Calculated properties

| compound | symmetry | theory | real part ε1 of the complex permittivity for 633 nm light | ε2 at 633 nm |
|---|---|---|---|---|
| ZnPd9Y2 | P4/mmm | r2SCAN | 8.2 | 17 |
| InRh2Mg2 | Immm | r2SCAN | -3.8 | 17 |